{"formula": "Ca2TaMoO6", "sg": "P21/c", "xc": "r²SCAN+U", "elastic stiffness constant C11 [GPa]": 269, "elastic stiffness constant C12 [GPa]": 151, "elastic stiffness constant C13 [GPa]": 91.6, "elastic stiffness constant C22 [GPa]": 305, "elastic stiffness constant C23 [GPa]": 93.4, "elastic stiffness constant C33 [GPa]": 328}
{"formula": "ZrPt5", "sg": "#65", "xc": "r2SCAN meta-GGA", "elastic stiffness constant C11 [GPa]": 324, "elastic stiffness constant C12 [GPa]": 203, "elastic stiffness constant C13 [GPa]": 201, "elastic stiffness constant C22 [GPa]": 325, "elastic stiffness constant C23 [GPa]": 198, "elastic stiffness constant C33 [GPa]": 323}
{"formula": "Li3FeF6", "sg": "#33", "xc": "r²SCAN+U", "elastic stiffness constant C44 [GPa]": 38.4, "elastic stiffness constant C55 [GPa]": 27.9, "elastic stiffness constant C66 [GPa]": 31.2}
{"formula": "ZrPd3", "sg": "#221", "xc": "r2SCAN meta-GGA", "elastic stiffness constant C11 [GPa]": 269, "elastic stiffness constant C12 [GPa]": 146, "elastic stiffness constant C44 [GPa]": 99.0}